Simulation summary

crystal; symmetry; method; result
rock-salt tin(II) telluride; Fm-3m; GGA-PBEsol; unit cell volume (Z = 4) 247.0 Å³
cubic Mo3W5; Im-3m; HSE; "cell volume 250.8 Å³; number of formula units Z 2"
monoclinic AgCdAlS3; Cm; GGA-PBEsol; unit cell volume (Z = 2) 264.2 Å³
triclinic Bi3O2Cl2F3; P-1; r2SCAN+rVV10; "unit cell volume 345.2 Å³; number of atoms in the cell 20"
Nb5Si3; I4/mcm; PBE+D3; "unit cell volume 502.4 Å³; number of atoms in the cell 32; volume per atom 15.70 Å³"
tetragonal Na3CuCl4; I-42m; GGA-PBEsol; unit cell volume (Z = 2) 417.7 Å³
monoclinic Cu2GeS3; Cc; GGA-PBEsol; conventional cell volume (24 atoms) 430.6 Å³
rhombohedral Bi2Te2Se; R-3m; PBE+D3(BJ); "unit cell volume (hexagonal axes) 473.1 Å³; number of formula units Z 3; volume per atom 31.54 Å³"
orthorhombic CdHg3Se3Te; Amm2; r2SCAN-L; "cell volume V 505.5 Å³; number of formula units Z 2"
tetragonal ErIrSi3; I4mm; GGA-PBE; cell volume V (Z = 2) 170.7 Å³
triclinic NiTi7V7O24(PO4); P1; HSE; "unit cell volume 528.4 Å³; number of formula units Z 1"
AuAg2Sn; P-6m2; GGA-PBE; "unit cell volume 80.74 Å³; number of formula units Z 1; volume per atom 20.18 Å³"
orthorhombic Al3BP3As; Pmm2; MACE-MPA-0 (machine-learned potential); cell volume V (Z = 1) 151.2 Å³
rhombohedral NbGe2Sb; R3m; DFT-LDA; "conventional cell volume (hexagonal axes) 242.0 Å³; number of atoms in the cell 12"
tetragonal Pb2FeNbO6; P4/mmm; mBEEF; unit cell volume (Z = 1) 129.0 Å³
tetragonal AgCu5Zn4; P4/mmm; r2SCAN+rVV10; "conventional cell volume 126.4 Å³; number of formula units Z 1"
orthorhombic Hf2TiRu4Al; Pmmm; GGA-PBEsol; cell volume V (Z = 1) 121.2 Å³
orthorhombic KZnMoF6; Imma; r2SCAN+U; "unit-cell volume 600.5 Å³; number of formula units Z 4"
tetragonal Ba2ZrSnO6; P4/mmm; MACE-MPA-0 (machine-learned potential); "cell volume 150.5 Å³; number of formula units Z 1"
cubic HfMo3N4; Pm-3m; r²SCAN; "unit cell volume (Z = 1) 83.90 Å³; volume per atom 10.49 Å³"
ZrPtGe; F-43m; PET-OMat-S (machine-learned potential); "cell volume 238.9 Å³; number of atoms in the cell 12"
Zr3Ti2Cu3; P63/mcm; r²SCAN; "unit-cell volume (Z = 2) 274.7 Å³; volume per atom 17.17 Å³"
rhombohedral AcGaF6; R-3m; GGA-PBEsol; cell volume V (hexagonal axes, 24 atoms) 303.7 Å³
Nb5Co; Cmmm; r²SCAN; volume of the conventional unit cell (Z = 2) 199.9 Å³
In2AlGaAs2Sb2; Pm; SG4; "unit cell volume 226.0 Å³; number of atoms in the cell 8"
CsCdClBr2; P21/m; GGA-PBEsol; conventional cell volume (10 atoms) 335.8 Å³
Mg2CdO3; Immm; optB88-vdW; "unit cell volume (Z = 2) 131.1 Å³; volume per atom 10.92 Å³"
orthorhombic Ti3V3Au2; Pmm2; r²SCAN; "conventional cell volume (Z = 1) 124.3 Å³; volume per atom 15.54 Å³"
zinc-blende SiGe; -; GGA-PBE; volume of the unit cell (8 atoms) 176.8 Å³
orthorhombic In3Ga3As2Bi4; Pmm2; GGA-PBEsol; "unit-cell volume (12 atoms) 377.0 Å³; volume per atom 31.42 Å³"
orthorhombic BaAu2As4; Fddd; r2SCAN+rVV10; "volume of the unit cell 1396 Å³; number of atoms in the cell 56"
Ni2RuSe4; P-1; r²SCAN; unit cell volume (7 atoms) 121.0 Å³